First-principles data

B1 Mg2 Pd6 (space group Fm-3m) | PBEsol | volume of the unit cell: 514.3 Å³ | number of atoms in the cell: 36 | volume per atom: 14.29 Å³
O3 Pa1 Tl1 (space group Pm-3m) | HSEsol | volume of the unit cell (Z = 1): 81.40 Å³
K2 Pb1 S2 (space group P31m) | HSEsol | volume of the unit cell (Z = 3): 442.3 Å³ | volume per atom: 29.49 Å³
Co4 Ni5 (space group I4/mmm) | r2SCAN | volume of the unit cell: 190.6 Å³ | number of formula units Z: 2
Fe1 Ge2 Rh4 (space group R-3m) | r2SCAN | volume of the unit cell (hexagonal axes): 302.8 Å³ | number of formula units Z: 3 | volume per atom: 14.42 Å³
Al2 As3 B2 P1 (space group Pm) | PET-OMat-S (machine-learned potential) | volume of the unit cell: 141.3 Å³ | number of atoms in the cell: 8 | volume per atom: 17.66 Å³
MgS2 (space group R-3m) | PBE | volume of the unit cell (hexagonal axes, Z = 3): 188.8 Å³
Ir2PtCuAl8 (space group C222) | MACE-MPA-0 (machine-learned potential) | volume of the unit cell (24 atoms): 377.6 Å³ | volume per atom: 15.73 Å³
LaCo2B2C (space group I4/mmm) | r2SCAN | volume of the unit cell: 140.9 Å³ | number of formula units Z: 2 | volume per atom: 11.74 Å³
Cd3 Hg1 Se4 (space group R3m) | Stillinger-Weber (force field) | volume of the unit cell (hexagonal axes): 667.1 Å³ | number of atoms in the cell: 24
C1 N1 Ta1 Ti1 (space group R3m) | AM05 | volume of the unit cell (hexagonal axes): 122.4 Å³ | number of atoms in the cell: 12
Hg1 Mo2 Te4 (space group P-3m1) | r2SCAN+rVV10 | volume of the unit cell: 187.1 Å³ | number of atoms in the cell: 7